We ran r²SCAN on hexagonal RaGdSi₄N₇ (P6₃mc) and found that its conventional cell volume (26 atoms) is 322.9 Å³ and its volume per atom is 12.42 Å³.

We ran r²SCAN on monoclinic GaV₄O₈ (gallium vanadium oxide) (C2) and found that its conventional cell volume is 280.3 Å³ and its number of formula units Z is 2.

We ran SevenNet-0+D3(BJ) (machine-learned potential) on Cd5HgS5Te (P3m1) and found that its conventional cell volume is 321.5 Å³ and its number of formula units Z is 1.

When orthorhombic Si₂CN₄ (Aea2) is calculated with PET-OMat-S (machine-learned potential), the conventional cell volume is 379.5 Å³ and the number of formula units Z is 4.

We ran GGA-PBEsol on monoclinic Rb₂CdGeSe₄ (C2) and found that its conventional cell volume is 1526 Å³, its number of formula units Z is 6 and its volume per atom is 31.78 Å³.

When Al2Si2S5O (Cm) is calculated with GGA-PBEsol, the conventional cell volume is 347.0 Å³ and the number of atoms in the cell is 20.

We ran LDA on zinc-blende AlP and found that its conventional cell volume is 161.4 Å³, its number of atoms in the cell is 8 and its volume per atom is 20.18 Å³.

When hexagonal Fe₃GaTe₂ (iron gallium telluride) (P6₃/mmc) is calculated with r²SCAN, the conventional cell volume (Z = 2) is 247.1 Å³ and the volume per atom is 20.59 Å³.

When Li4BN2(N3) (Cmmm) is calculated with r²SCAN, the conventional cell volume (Z = 2) is 247.2 Å³.

When CsRbLiSb (P21/m) is calculated with mBEEF, the conventional cell volume (8 atoms) is 336.3 Å³ and the volume per atom is 42.04 Å³.

When rhombohedral ordered Ga₀.₇₅Al₀.₂₅As₀.₂₅Sb₀.₇₅ (R3m) is calculated with GGA-PBEsol, the conventional cell volume (hexagonal axes, 24 atoms) is 650.7 Å³.

We ran r²SCAN on Ga4AsSb3 (P-43m) and found that its conventional cell volume is 218.1 Å³ and its number of formula units Z is 1.

When monoclinic Cu₂(AsO₄)Cl (P2₁/m) is calculated with r2SCAN+U, the conventional cell volume (Z = 2) is 224.0 Å³ and the volume per atom is 14.00 Å³.

We ran PET-OMat-S (machine-learned potential) on CsCl-type CuZr and found that its conventional cell volume (2 atoms) is 34.80 Å³.

When orthorhombic HoCoNi intermetallic (Imma) is calculated with r²SCAN, the conventional cell volume (Z = 4) is 179.2 Å³.

We ran r²SCAN on monoclinic Hf₂NbVN₄ (hafnium niobium vanadium nitride) (Cm) and found that its conventional cell volume (16 atoms) is 174.3 Å³.

We ran r²SCAN on orthorhombic CaNiAg intermetallic (Imma) and found that its conventional cell volume is 219.5 Å³ and its number of atoms in the cell is 12.

We ran r²SCAN on triclinic CuNb₂O₆ (copper niobium oxide) (P1̄) (remark: not the ground state) and found that its conventional cell volume is 111.7 Å³ and its number of atoms in the cell is 9.

We ran r²SCAN on CsK5S6 (Amm2) and found that its conventional cell volume is 770.3 Å³ and its number of atoms in the cell is 24.

We ran r²SCAN on orthorhombic NaLi₂In₃Sn₃ intermetallic (Imm2) and found that its conventional cell volume (18 atoms) is 474.5 Å³ and its volume per atom is 26.36 Å³.

We ran r²SCAN on tetragonal Zr₂TcSi₂ (zirconium technetium silicide) (P4/mbm) and found that its conventional cell volume is 167.9 Å³ and its number of atoms in the cell is 10.

When hexagonal KLiTe (potassium lithium telluride) (P6̄m2) is calculated with GGA-PBEsol, the conventional cell volume is 92.36 Å³ and the number of atoms in the cell is 3.

We ran r²SCAN on triclinic Nd₂Zr₃O₉ (neodymium zirconium oxide) (P1̄) and found that its conventional cell volume (Z = 4) is 745.4 Å³ and its volume per atom is 13.31 Å³.

When monoclinic RuFeTe₂Se₂ (P2/m) is calculated with GGA-PBE (remark: doubtful), the conventional cell volume (Z = 1) is 121.1 Å³.